Computed values

formula & space group & functional & remark & result \\
\hline
Ir7Hg & Fm-3m & SG4 & - & cell volume V 469.0 Å³; number of formula units Z 4 \\
NaIn3As2Se2 & P-4m2 & PET-MAD-S 1.6 (machine-learned potential) & - & volume of the unit cell (Z = 1) 236.0 Å³ \\
VFe$_5$ & Cmmm & GGA-PBEsol & doubtful & volume of the conventional unit cell (12 atoms) 133.2 Å³ \\
Sb$_3$AlN$_3$P & P3m1 & SevenNet-0 (machine-learned potential) & doubtful: it relaxed to a cell whose proportions differ from the given one's by over 8% & cell volume 150.0 Å³; number of formula units Z 1 \\
ZrTiAs$_2$Se$_2$ & Imm2 & r²SCAN & - & conventional cell volume 232.8 Å³; number of atoms in the cell 12 \\
NiRh$_4$ZnAl$_2$ & P4/mmm & r²SCAN & - & unit cell volume 104.4 Å³; number of atoms in the cell 8 \\
SnSi2 & C2/m & GGA-PBEsol & - & volume of the unit cell (24 atoms) 573.7 Å³ \\
SnSi$_3$CGe$_3$ & Pmm2 & SCAN & - & unit cell volume 157.9 Å³; number of atoms in the cell 8; volume per atom 19.74 Å³ \\
NaAgMgSiO$_4$ & Pc & r²SCAN & - & cell volume V (Z = 2) 204.3 Å³ \\
CrTiCN & Cm & PET-OMat-S (machine-learned potential) & - & volume of the conventional unit cell 75.30 Å³; number of formula units Z 2; volume per atom 9.412 Å³ \\
Sr2NbTiO6 & P4/mmm & r²SCAN & - & unit cell volume (10 atoms) 125.8 Å³ \\
Ti$_3$Cu$_2$Zn & P4/mmm & PET-OMat-S (machine-learned potential) & - & volume of the unit cell (Z = 1) 89.54 Å³; volume per atom 14.92 Å³ \\